First-principles data

Nb$_{2}$V$_{3}$Al (P6$_{3}$/mmc); DFT (r2SCAN); absorption cross section per unit volume of a small sphere in water from 400 to 700 nm 12 μm²/μm³; absorption cross section per unit volume of a small sphere in water from 700 to 1350 nm 4.0 μm²/μm³